Compound	Space group	Case	measured	Theory	Result
Bi2FeO6	P42/mnm, #136	(001) surface plane, FeO2 termination above BiO2 and, on the other side, BiO2 termination above BiO2	-	DFT-r2SCAN	average surface energy 0.82 J/m²; mean direction-averaged surface stress (tensile positive) 0.3 N/m
Cd5O6Zn	C2/m, #12	-	-	DFT-r2SCAN	vibrational free energy at 50 K 43 meV per atom; vibrational free energy at 100 K 40 meV per atom; vibrational free energy at 200 K 25 meV per atom; vibrational free energy at 298 K 1 meV per atom; vibrational free energy at 600 K -115 meV per atom; vibrational free energy at 1000 K -326 meV per atom
filled skutterudite CeFe4P12	-	-	bulk modulus = 162 GPa (filled skutterudite, high-pressure X-ray diffraction)	r2SCAN+rVV10	bulk modulus B0 173 GPa
Ba3Cu2HgO6	P4/mmm, #123	-	-	DFT-HSE06	computed band gap Eg 1.8 eV
IrSSi	P21/c, #14	temperature: 300	-	r2SCAN+rVV10	κph ∥ c (300 K, BTE, r2SCAN) 32.33 W/m·K
pyrochlore erbium ruthenate	-	T = 600 K	-	DFT-r2SCAN	frequency below which phonons contribute 50% of κL in 100 nm grains 59 1/cm; frequency below which phonons contribute 90% of κL in 100 nm grains 407 1/cm
PuICl	P3m1	-	-	r2SCAN+rVV10	Fermi-level density of states 0.84 per eV per atom
Cu2GdNbO8Sr2	I4/mcm, #140	-	-	DFT-HSE06	optical permittivity ε_opt 4.78; RI 2.19; optical birefringence 0.158; reflectance R (hν < Eg) 0.138; electronic polarisability 23.1 Å³ per formula unit